When Rh6TaZr5 (C2/m) is calculated with r2SCAN, the shear modulus is 57.6 GPa, the Young's modulus is 156 GPa, the Poisson ratio is 0.36, the density is 9.74 g/cm³, the hydrostatic bulk modulus is 181 GPa and the universal anisotropy index is 0.92.
We ran r2SCAN on Al2AuRbTe4 (P1) and found that its shear modulus is 5 GPa and its Young's modulus is 13 GPa.
When C12H11N3O2 (P-1) is calculated with r²SCAN+rVV10, the shear modulus is 5.4 GPa, the Young's modulus is 14.3 GPa, the Poisson ratio is 0.32, the density is 1.47 g/cm³, the hydrostatic bulk modulus is 11.0 GPa and the universal anisotropy index is 5.9.
When CdAg2SiS4 (Pc) is calculated with r²SCAN+rVV10, the shear modulus is 15 GPa and the Young's modulus is 41 GPa.